Calculated properties

| Crystal | Space group | Functional | Cell volume V [Å³] | Number of atoms in the cell |
|---|---|---|---|---|
| PbMg$_4$Te$_3$Se$_2$ | #12 | r2SCAN meta-GGA | 513.7 | 20 |